formula; theory; remark; result
cubic ZnGa2O4 (100) on a rhombohedral LiRhO2 (10-14) substrate; r²SCAN+rVV10 with HSE06 band edges; -; "valence band discontinuity ΔE_v (positive if higher in ZnGa2O4) -2.44 eV; conduction band discontinuity ΔE_c (positive if higher in ZnGa2O4) -1.41 eV"
cubic CaS (100) on a cubic Ge (100) substrate; r²SCAN+rVV10 with HSE06 band edges; -; "valence band discontinuity ΔE_v (positive if higher in CaS) -2.62 eV; conduction band discontinuity ΔE_c (positive if higher in CaS) 0.103 eV"
rhombohedral NaNO3 (0001) on a rhombohedral GaF3 (0001) substrate; r²SCAN+rVV10 with HSE06 band edges; -; "valence band discontinuity ΔE_v (positive if higher in NaNO3) 3.26 eV; conduction band discontinuity ΔE_c (positive if higher in NaNO3) 0.631 eV"
rhombohedral NaInSe2 (01-12) on a rhombohedral Sb2TeSe2 (0001) substrate; r²SCAN+rVV10 with HSE06 band edges; -; valence band discontinuity ΔE_v (positive if higher in NaInSe2) -1.19 eV
rhombohedral RbTbSe2 (10-14) on a half-Heusler TaRuSb (110) substrate; r²SCAN+rVV10 with HSE06 band edges; 4f levels left out; "valence band discontinuity ΔE_v (positive if higher in RbTbSe2) -1.29 eV; conduction band discontinuity ΔE_c (positive if higher in RbTbSe2) -0.00158 eV"
trigonal HfS2 (0001) on a rhombohedral Al2O3 (0001) substrate; r²SCAN+rVV10 with HSE06 band edges; -; "valence band discontinuity ΔE_v (positive if higher in HfS2) 0.520 eV; conduction band discontinuity ΔE_c (positive if higher in HfS2) -5.83 eV"
tetragonal Ba4As2O (001) on an orthorhombic AlGaN2 (010) [wurtzite (10-10)] substrate; r²SCAN+rVV10 with HSE06 band edges; -; "valence band discontinuity ΔE_v (positive if higher in Ba4As2O) 1.63 eV; conduction band discontinuity ΔE_c (positive if higher in Ba4As2O) -1.63 eV"
orthorhombic In4Te3 (010) on a cubic YNiBi (110) substrate; r²SCAN+rVV10 with HSE06 band edges; -; "valence band discontinuity ΔE_v (positive if higher in In4Te3) -0.264 eV; conduction band discontinuity ΔE_c (positive if higher in In4Te3) -0.0165 eV"